Q: What does PET-OMat-S (machine-learned potential) give for Ba3CaTe4 (P4/mmm)?
A: The volume of the unit cell is 335.6 Å³, the number of formula units Z is 1 and the volume per atom is 41.94 Å³.

Q: What does PBEsol give for InVC₂ (P6₃mc, hexagonal)?
A: The unit cell volume (Z = 2) is 110.0 Å³ and the volume per atom is 13.74 Å³.

Task: estimate the HISS result for SrPbO3 (R-3c).
Answer: cell volume V (hexagonal axes, Z = 6) 428.7 Å³

Task: estimate the PET-OMat-S (machine-learned potential) result for TiTaC₂ (P4/mmm, tetragonal).
Answer: cell volume 42.99 Å³ and number of atoms in the cell 4

Task: estimate the Stillinger-Weber (force field) result for Zn₆STe₅ (Cm, monoclinic).
Answer: conventional cell volume (Z = 2) 643.7 Å³

Task: estimate the PET-OMAD-S (machine-learned potential) result for AlSiAs (Cm).
Answer: unit cell volume 264.5 Å³ and number of atoms in the cell 12

Q: What does HSE06+D3 give for ZrSn2Se6 (R-3)?
A: The conventional cell volume (hexagonal axes, Z = 3) is 727.7 Å³ and the volume per atom is 26.95 Å³.

Q: What does r2SCAN+U give for HoVO₃ (Pnma, orthorhombic)?
A: The unit cell volume (Z = 4) is 221.6 Å³.

Q: What does PBEsol give for Y₃Sc₂GaN₆ (Cmmm, orthorhombic)?
A: The volume of the conventional unit cell is 304.9 Å³ and the number of formula units Z is 2.

Q: What does MACE-MPA-0 (machine-learned potential) give for Zr₆GaN (R3̄, rhombohedral)?
A: The unit-cell volume (hexagonal axes) is 469.6 Å³ and the number of atoms in the cell is 24.

Task: estimate the optB86b-vdW result for AuCN (P6mm).
Answer: unit cell volume 49.53 Å³ and number of atoms in the cell 3

Task: estimate the PBEsol result for LaSiGeNbO₈ (I4̄m2, tetragonal).
Answer: unit-cell volume 296.4 Å³ and number of formula units Z 2

Task: estimate the MACE-MPA-0 (machine-learned potential) result for Ag₂O (silver oxide) (Pnma, orthorhombic).
Answer: volume of the conventional unit cell 177.0 Å³ and number of formula units Z 4

Task: estimate the LAK result for ordered Mg₂Sn₀.₅Si₀.₅O₄ (F4̄3m, cubic).
Answer: volume of the conventional unit cell (56 atoms) 583.8 Å³

Q: What does SevenNet-0+D3(BJ) (machine-learned potential) give for BaSrTi2O6 (I4mm)?
A: The unit cell volume is 251.3 Å³, the number of atoms in the cell is 20 and the volume per atom is 12.56 Å³.

Q: What does SOGGA11-X give for half-Heusler ZrPdPb (F-43m)?
A: The cell volume (Z = 4) is 268.9 Å³ and the volume per atom is 22.41 Å³.

Task: estimate the r2SCAN+rVV10 result for Cr₂RuS₅ (P1̄, triclinic).
Answer: conventional cell volume (80 atoms) 1279 Å³

Q: What does r2SCAN+U give for Ba₂PuO₅ (C2/c, monoclinic)?
A: The unit cell volume (32 atoms) is 575.0 Å³ and the volume per atom is 17.97 Å³.

Q: What does r2SCAN+rVV10 give for Zr₂GaC (R3m, rhombohedral)?
A: The unit cell volume (hexagonal axes) is 203.1 Å³ and the number of atoms in the cell is 12.

Q: What does HSE06 give for Cu₂O₃ (copper(III) oxide) (Fdd2, orthorhombic)?
A: The volume of the conventional unit cell is 399.5 Å³, the number of atoms in the cell is 40 and the volume per atom is 9.988 Å³.

Task: estimate the r2SCAN result for RbCaAuS₂ (Cmme, orthorhombic).
Answer: unit-cell volume 595.9 Å³, number of formula units Z 4 and volume per atom 29.79 Å³

Task: estimate the MACE-MPA-0 (machine-learned potential) result for Li₂GaScO₄ (P2/m, monoclinic).
Answer: volume of the unit cell (8 atoms) 78.33 Å³ and volume per atom 9.792 Å³

Task: estimate the BLYP result for CsOsBr₆ (R3̄m, rhombohedral).
Answer: volume of the unit cell (hexagonal axes, 24 atoms) 982.7 Å³ and volume per atom 40.95 Å³

Task: estimate the MACE-MPA-0 (machine-learned potential) result for La₄Ir₃Ge (Pmm2, orthorhombic).
Answer: unit cell volume 198.7 Å³ and number of atoms in the cell 8

Q: What does SevenNet-l3i5 (machine-learned potential) give for InScAl2O6 (Imm2)?
A: The conventional cell volume (20 atoms) is 200.6 Å³.

Task: estimate the PBEsol result for NbRhNi₂ (P4/mmm, tetragonal).
Answer: volume of the conventional unit cell 50.94 Å³ and number of formula units Z 1

Q: What does r2SCAN give for LuSiS (P4/nmm, tetragonal)?
A: The unit cell volume (6 atoms) is 113.3 Å³ and the volume per atom is 18.89 Å³.

Q: What does optB88-vdW give for AlMo₅ (Cmmm, orthorhombic)?
A: The cell volume is 189.5 Å³ and the number of atoms in the cell is 12.

Q: What does r2SCAN give for PdAu₂Sn₆ (C2/m, monoclinic)?
A: The cell volume (18 atoms) is 469.4 Å³.

Q: What does HSE06 give for MgPb₂SnTe₄ (P2/m, monoclinic)?
A: The conventional cell volume is 254.8 Å³, the number of formula units Z is 1 and the volume per atom is 31.85 Å³.

Q: What does r2SCAN+rVV10 give for PtSnS₂ (C2/c, monoclinic)?
A: The unit cell volume (16 atoms) is 336.0 Å³.

Task: estimate the r2SCAN result for Nb4Pt (R-3m).
Answer: unit-cell volume (hexagonal axes, Z = 3) 259.7 Å³ and volume per atom 17.31 Å³